DFT results

Within r2SCAN, Hf3GaC (Cmcm, No. 63) is found to have an ε_2 at 3 eV excluding the intraband (Drude) term of 11 and an ε_2 at 5 eV excluding the intraband (Drude) term of 8.8. Ba2Ga4AlGe3 (P-4m2, No. 115) was studied in r2SCAN, where its ε_2 at 3 eV excluding the intraband (Drude) term equals 18 and its ε_2 at 5 eV excluding the intraband (Drude) term equals 6.3. Within r2SCAN, LaTcRhSi2 (I-4m2, No. 119) is found to have an ε_2 at 3 eV excluding the intraband (Drude) term of 9.7 and an ε_2 at 5 eV excluding the intraband (Drude) term of 10. Within r2SCAN+rVV10, Ba3Sn2N2 (P2_1/m, No. 11) is found to have an ε_2 at 3 eV excluding the intraband (Drude) term of 8.4 and an ε_2 at 5 eV excluding the intraband (Drude) term of 5.7. Within r2SCAN, YSc2Ni (Immm, No. 71) is found to have an ε_2 at 3 eV excluding the intraband (Drude) term of 9.7 and an ε_2 at 5 eV excluding the intraband (Drude) term of 5.7. Ag2GaAl (Pmm2) was studied in r2SCAN, where its ε_2 at 3 eV excluding the intraband (Drude) term equals 14 and its ε_2 at 5 eV excluding the intraband (Drude) term equals 3.3. Within r2SCAN, Ca3PtZn3 (C2/m) is found to have an ε_2 at 3 eV excluding the intraband (Drude) term of 5.8 and an ε_2 at 5 eV excluding the intraband (Drude) term of 3.6. Within r2SCAN, Ba3Pd8In (R3m) is found to have an ε_2 at 3 eV excluding the intraband (Drude) term of 11 and an ε_2 at 5 eV excluding the intraband (Drude) term of 7.1. YPt5Si (P4/mmm) was studied in r2SCAN, where its ε_2 at 0.5 eV excluding the intraband (Drude) term equals 5.9, its ε_2 at 0.75 eV excluding the intraband (Drude) term equals 15, its ε_2 at 1 eV excluding the intraband (Drude) term equals 19, its ε_2 at 1.25 eV excluding the intraband (Drude) term equals 22, its ε_2 at 1.5 eV excluding the intraband (Drude) term equals 26 and its ε_2 at 2 eV excluding the intraband (Drude) term equals 29. TiTe (P6_3/mmc, No. 194) was studied in r2SCAN, where its ε_2 at 0.5 eV excluding the intraband (Drude) term equals 37, its ε_2 at 0.75 eV excluding the intraband (Drude) term equals 23, its ε_2 at 1 eV excluding the intraband (Drude) term equals 19, its ε_2 at 1.25 eV excluding the intraband (Drude) term equals 18, its ε_2 at 1.5 eV excluding the intraband (Drude) term equals 12 and its ε_2 at 2 eV excluding the intraband (Drude) term equals 8.2. Mg3In3Sn (P6_3/m, No. 176) was studied in r2SCAN, where its ε_2 at 0.5 eV excluding the intraband (Drude) term equals 264, its ε_2 at 0.75 eV excluding the intraband (Drude) term equals 155, its ε_2 at 1 eV excluding the intraband (Drude) term equals 93, its ε_2 at 1.25 eV excluding the intraband (Drude) term equals 56, its ε_2 at 1.5 eV excluding the intraband (Drude) term equals 35 and its ε_2 at 2 eV excluding the intraband (Drude) term equals 14. CaBi2Cu2O4Te2 (I4/mmm, No. 139) was studied in r2SCAN+rVV10, where its ε_2 at 0.5 eV excluding the intraband (Drude) term equals 11, its ε_2 at 0.75 eV excluding the intraband (Drude) term equals 21, its ε_2 at 1 eV excluding the intraband (Drude) term equals 11, its ε_2 at 1.25 eV excluding the intraband (Drude) term equals 4.7, its ε_2 at 1.5 eV excluding the intraband (Drude) term equals 2.4 and its ε_2 at 2 eV excluding the intraband (Drude) term equals 1.5. YNiBi (P6_3mc, No. 186) was studied in r2SCAN, where its ε_2 at 0.5 eV excluding the intraband (Drude) term equals 5.5, its ε_2 at 0.75 eV excluding the intraband (Drude) term equals 16, its ε_2 at 1 eV excluding the intraband (Drude) term equals 16, its ε_2 at 1.25 eV excluding the intraband (Drude) term equals 13, its ε_2 at 1.5 eV excluding the intraband (Drude) term equals 12 and its ε_2 at 2 eV excluding the intraband (Drude) term equals 26. CaIr4Zn8 (I4/mmm, No. 139) was studied in r2SCAN, where its ε_2 at 0.5 eV excluding the intraband (Drude) term equals 49, its ε_2 at 0.75 eV excluding the intraband (Drude) term equals 26, its ε_2 at 1 eV excluding the intraband (Drude) term equals 16, its ε_2 at 1.25 eV excluding the intraband (Drude) term equals 13, its ε_2 at 1.5 eV excluding the intraband (Drude) term equals 9.1 and its ε_2 at 2 eV excluding the intraband (Drude) term equals 7.3. Sc6As3SeS2 (C2/m) was studied in r2SCAN, where its ε_2 at 0.5 eV excluding the intraband (Drude) term equals 6.7, its ε_2 at 0.75 eV excluding the intraband (Drude) term equals 2.3, its ε_2 at 1 eV excluding the intraband (Drude) term equals 1.3, its ε_2 at 1.25 eV excluding the intraband (Drude) term equals 1.1, its ε_2 at 1.5 eV excluding the intraband (Drude) term equals 2.3 and its ε_2 at 2 eV excluding the intraband (Drude) term equals 5.1. Y3Mg2Zn (P4/mmm, No. 123) was studied in r2SCAN, where its ε_2 at 3 eV excluding the intraband (Drude) term equals 11 and its ε_2 at 5 eV excluding the intraband (Drude) term equals 4.6.